Calculated properties

Formula	Space group	Case	Theory	Result
Pb(AsF6)2	#115	-	r2SCAN+rVV10	distance to the next valence band 0.38 eV
PaRuAsH	#129	-	r²SCAN	interband ε2 (3 eV) 20; interband ε2 (5 eV) 11
LaCr3O6	#62	-	r2SCAN+U	bulk modulus 187 GPa
GaAlO3	#12	random solid solution	r²SCAN	mixing energy 5.6 meV/atom; interaction parameter 0.056 eV per shared site; density 4.84 g/cm³; volume above Vegard's law 0.0 %